Simulation summary

[r2SCAN+U] Eu2AmMoO6 in P-1, #2: plasma energy ħω_p = 0.66 eV, rms electron group velocity at EF = 0.56 ×10⁵ m/s, resistivity–mean free path product (ρλ) = 71.0 ×10⁻¹⁶ Ω m², minimum plasma energy ħω_p = 0.44 eV, largest principal value of ωp = 0.92 eV, ρ × λ (best axis) = 41.2 ×10⁻¹⁶ Ω m²
[r2SCAN with HSE06 band edges] LaBiO4 in C2/c, #15, O_i defect (remark: further charges may be stable): transition level ε(0/-1) measured from the VBM = 2.33 eV, transition level ε(0/-1) measured down from the CBM = 0.12 eV
[r2SCAN+rVV10] CaCuMnTe3 in P21/m, #11: rms atomic displacement of calcium per Cartesian direction at 298 K = 0.137 Å, rms atomic displacement of copper per Cartesian direction at 298 K = 0.132 Å, rms atomic displacement of manganese per Cartesian direction at 298 K = 0.128 Å, rms atomic displacement of tellurium per Cartesian direction at 298 K = 0.118 Å
[r2SCAN+rVV10] Cs2Rb2Sb2O5 in Cm, 121Sb Mössbauer spectrum: mean IS (vs. InSb) = 0.55 mm/s
[PBE0] monoclinic zirconium(IV) oxide, N_O-H_i associate (remark: N_O–H_i(+5) may not be converged): transition level ε(+5/+2) measured from the VBM = 1.60 eV
[HSE06+D3] BiInF8 in I4/m: magnetic moment = 0.0 μ_B/atom
[r²SCAN] CuU3O10 in P-1: magnetic moment = 0.0 μ_B/atom
[r2SCAN+SOC] CaBi4S7 in Cm, holes (remark: The undoped crystal's own electrons and holes change the coefficient by 10 μV/K or more up to 10¹⁹ per cm³ at 900 K, and the second set's often at heavier doping and lower temperature too. Those values, of which some even have their sign reversed, hang on the gap, and on giving electrons and holes the same relaxation time. r2SCAN usually makes a gap too narrow. HSE06 gives these bands a gap of 1.00 eV): thermopower at 600 K for a doping level of 1e+18 cm⁻³ = 600 μV/K, thermopower at 600 K for a doping level of 1e+19 cm⁻³ = 411 μV/K, thermopower at 600 K for a doping level of 1e+20 cm⁻³ = 241 μV/K, thermopower at 600 K for a doping level of 1e+21 cm⁻³ = 102 μV/K
[r2SCAN+rVV10] LaAuTe2 in Pbcm, #57: CBM effective mass = 0.25 m0
[r²SCAN] SrPdAuGa2 in P4/nmm, #129: mean Bader atomic volume of strontium = 18.7 Å3, mean Bader atomic volume of palladium = 22.4 Å3, mean Bader atomic volume of gold = 28.5 Å3, mean Bader atomic volume of gallium = 16.9 Å3
[r2SCAN+rVV10] Zn2SnS4 in I-42m, #121: shear modulus of elasticity = 26 GPa, elastic modulus = 64 GPa
[r²SCAN] Fe3RuCoNi2 in Amm2, #38: mean Ru–neighbor distance (8 nearest neighbors) = 2.518 Å